formula & symmetry & functional & formation energy [eV atom⁻¹] & expt. \\
\hline
cubic perovskite RbBeF$_3$ & - & r2SCAN & -3.0 & - \\
AuTeBr$_7$ & P-1, No. 2 & r2SCAN+rVV10 & -0.3 & - \\
Mg$_3$VO$_4$ & Cmmm, No. 65 & HSE06 & -2.7 & - \\
C & Fd-3m & r2SCAN & 0.1 & formation enthalpy 1.897 kJ/mol, or 0.01966 eV/atom (diamond, 298 K, relative to graphite) \\
KAu(SeH)$_2$ & C2, No. 5 & r2SCAN+rVV10 & -0.4 & - \\
Ti3Ru2Al & P4/mmm & r2SCAN & -0.7 & - \\
CrRuBr$_6$ & P2/m, No. 10 & r2SCAN+U+rVV10 & -0.7 & - \\
Hf$_3$ON$_2$ & R-3m, No. 166 & r2SCAN & -2.1 & - \\
KScHfO$_4$ & Pmma, No. 51 & r2SCAN & -3.3 & - \\
SrCdGeS$_4$ & I-4, No. 82 & r2SCAN & -1.1 & - \\
TaNb$_2$N$_3$ & P-6m2, No. 187 & PET-OMAD-S (machine-learned potential) & -1.4 & - \\
MgF$_2$ & P4$_2$/nmc, No. 137 & r2SCAN & -3.7 & MgF2 (sellaite, P42/mnm): formation enthalpy -1102 kJ/mol (298 K) \\